Computed values

- Na3SF in Pnma: TDDFT on the F centre (PBE0, in an embedded cluster) mean energy of the F centre's absorption band by TDDFT 3.50 eV, photon energy of the lowest part of the F centre's band by TDDFT 3.241 eV, splitting of the F centre's band by TDDFT 0.54 eV